DFT results

According to DFT-r2SCAN, Rb3Ba4AgHf2Zr2Nb4O24 (Cmm2) has a formation energy with respect to competing phases of 13 meV atom⁻¹ and a cohesive energy of the solid of 6.39 eV atom⁻¹.
According to r2SCAN+rVV10, In and Te on each other's sites in In2TeSe (P-6m2) (charge: 0) (remark: ends as another defect, in which an exchanged atom lies far from the site that it was given) has a total energy change on exchanging the positions of two nearby atoms of 2.01 eV.
According to rev-vdW-DF2, rhombohedral HfTeH2 (R3m, rhombohedral) has an E_form of -0.51 eV atom⁻¹.
At the PET-MAD-S 1.6 (machine-learned potential) level, tetragonal Ba2ZnCu (P4/mmm, tetragonal) shows a lowest zone-center optical phonon frequency (negative if imaginary) of 53.47 cm-1.
According to HSE06 with spin–orbit coupling, electrons as charge carriers in tetragonal BiAsO4 (bismuth arsenate) (I4_1/a, tetragonal) has a Seebeck coefficient α for a doping density of 1e+18/cm³ at 600 K of -662 μV/K, a Seebeck coefficient α for a doping density of 1e+19/cm³ at 600 K of -464 μV/K, a Seebeck coefficient α for a doping density of 1e+20/cm³ at 600 K of -270 μV/K and a Seebeck coefficient α for a doping density of 1e+21/cm³ at 600 K of -104 μV/K.
At the r2SCAN with spin–orbit coupling level, electrons as charge carriers in orthorhombic GeSbS (Pnna, orthorhombic) shows a Seebeck coefficient α for a doping density of 1e+18/cm³ at 900 K of -693 μV/K, a Seebeck coefficient α for a doping density of 1e+19/cm³ at 900 K of -495 μV/K, a Seebeck coefficient α for a doping density of 1e+20/cm³ at 900 K of -299 μV/K and a Seebeck coefficient α for a doping density of 1e+21/cm³ at 900 K of -115 μV/K.
According to DFT-r2SCAN, monoclinic Ca8Ni2Zn (Cm, monoclinic) has an average volume per atom of 30.5 Å^3/atom.
According to RPBE, omeiite (OsAs2) (Pnnm, orthorhombic) has an E_form of -0.13 eV atom⁻¹.
At the DFT-r2SCAN level, hexagonal V4AlGeC2 (P-6m2, hexagonal) shows a per-atom electron population of the occupied V(3d) states of 3.9, an EF-referenced center of mass of the occupied V 3d partial DOS of -2.71 eV, a per-atom electron population of the occupied Al(3p) states of 2.3, an EF-referenced center of mass of the occupied Al 3p partial DOS of -3.36 eV, a per-atom electron population of the occupied Ge(4s) states of 1.4 and an EF-referenced center of mass of the occupied Ge 4s partial DOS of -9.31 eV.
At the PET-OMAD-S (machine-learned potential) level, triclinic Cd2PbS2Se (P1, triclinic) shows an E_form of -0.51 eV atom⁻¹.
According to HSE06+D3, tetragonal Al4GeSiTe2 (I-42m, tetragonal) has a computed VBM–CBM gap of 0.89 eV.
At the DFT-HSE06 level, a (110)-oriented monoclinic ordered BaTe0.5Se2.5 surface (Cm, monoclinic) (Se termination above BaSe2, from the bulk band edges) shows a surface ionization energy of 5.15 eV.